Calculated properties

According to r2SCAN, the 193Ir Mössbauer spectrum of MnIr2Ga4 [R-3m] has an isomeric shift of iridium referred to Ir metal of 0.23 mm/s.
According to r2SCAN, iridium-193 Mössbauer spectra of CoIrGaAl [F-43m, no. 216] has an isomeric shift of iridium referred to Ir metal of 0.11 mm/s.
At the r2SCAN level, iridium-193 Mössbauer spectra of Sc<sub>2</sub>IrIn [P4/mmm, no. 123] shows an isomeric shift of iridium referred to Ir metal of 1.42 mm/s.
At the r2SCAN level, iridium-193 Mössbauer spectra of La<sub>4</sub>Ir<sub>2</sub>Pd [C2/m, no. 12] shows an isomeric shift of iridium referred to Ir metal of 3.33 mm/s.
At the r2SCAN level, iridium-193 Mössbauer spectra of Ca<sub>2</sub>IrCu<sub>2</sub> [C2/c, no. 15] shows an isomeric shift of iridium referred to Ir metal of 1.17 mm/s.
At the r2SCAN level, iridium-193 Mössbauer spectra of IrAg<sub>2</sub>Sn<sub>8</sub> [P-1, no. 2] shows an isomeric shift of iridium referred to Ir metal of -0.68 mm/s.
According to r2SCAN, iridium-193 Mössbauer spectra of CaRuIrAs<sub>2</sub> [I-4m2, no. 119] has an isomeric shift of iridium referred to Ir metal of -0.76 mm/s.
According to r2SCAN, the 193Ir Mössbauer spectrum of Ni2Rh3Ir2 [P-1] has an isomeric shift of iridium referred to Ir metal of 0.80 mm/s.
At the r2SCAN level, the 193Ir Mössbauer spectrum of Nb12Rh3Ir [Pmmm] shows an isomeric shift of iridium referred to Ir metal of 1.70 mm/s.
According to r2SCAN, iridium-193 Mössbauer spectra of TiFeIrAl [F-43m, no. 216] has an isomeric shift of iridium referred to Ir metal of 1.02 mm/s and a QS(Ir) of 0.00 mm/s.
According to r2SCAN, iridium-193 Mössbauer spectra of Ti<sub>2</sub>Mn<sub>2</sub>CoIrGe<sub>2</sub> [P-4m2, no. 115] has an isomeric shift of iridium referred to Ir metal of 0.26 mm/s.
At the r2SCAN level, iridium-193 Mössbauer spectra of SrIrAl<sub>4</sub>Si<sub>2</sub> [P4/mmm, no. 123] shows an isomeric shift of iridium referred to Ir metal of 1.12 mm/s.
At the r2SCAN level, the 193Ir Mössbauer spectrum of IrAuZn [P4/nmm] shows an isomeric shift of iridium referred to Ir metal of -0.27 mm/s.
At the r2SCAN level, iridium-193 Mössbauer spectra of Mg<sub>2</sub>IrAg [P4/mmm, no. 123] shows an isomeric shift of iridium referred to Ir metal of -0.28 mm/s.
According to r2SCAN, iridium-193 Mössbauer spectra of Y<sub>2</sub>ScIrGa<sub>3</sub>Ge<sub>2</sub> [Amm2, no. 38] has an isomeric shift of iridium referred to Ir metal of 0.42 mm/s.
At the r2SCAN level, iridium-193 Mössbauer spectra of SrIrZn<sub>2</sub> [R3m, no. 160] shows an isomeric shift of iridium referred to Ir metal of 0.77 mm/s.